Pd$_2$PtCd$_2$S$_8$ in No. 12 by PBEsol → unit cell volume (Z = 2) 517.6 Å³
As$_4$O$_6$ in No. 227 by HSE06 → unit cell volume (Z = 8) 1599 Å³
Pt$_2$InSe$_3$ in No. 164 by r2SCAN → unit cell volume (12 atoms) 260.3 Å³
NaCl-type TmAs by LDA → conventional cell volume 175.0 Å³, number of formula units Z 4, volume per atom 21.88 Å³
Sr$_6$Nb$_7$O$_{21}$ in No. 148 by r2SCAN → volume of the unit cell (hexagonal axes, Z = 3) 1360 Å³, volume per atom 13.33 Å³
PdSbAs in Pmn21 by r2SCAN → unit cell volume (6 atoms) 127.9 Å³
ScV2B6 in P63/mmc by AM05 → cell volume 148.5 Å³, number of formula units Z 2
Zr$_4$Si$_5$Ge$_3$ in No. 8 by PBEsol → unit cell volume 404.6 Å³, number of atoms in the cell 24